Computed values

Calculations on RbVTeO6 in P3 with r2SCAN+U yield a V/N of 15.9 Å3/atom.

With DFT (PBE), we obtain for the (100) surface of HfTiGe2Si2 in C2 (8.7 Å film) a work function φ of 4.08 eV.

With PBE+D3(BJ), we obtain for LiOH in P4/nmm (-0.8% uniaxial strain along [110]) a low-frequency dielectric constant of 7.1.

With DFT (r2SCAN), we obtain for ordered Ba0.5Sr0.5Pt in P-6m2 a D_calc of 8.79 g/cm^3, an E_coh of 4.68 eV/atom and a DOS(EF) of 0.227 per eV per atom.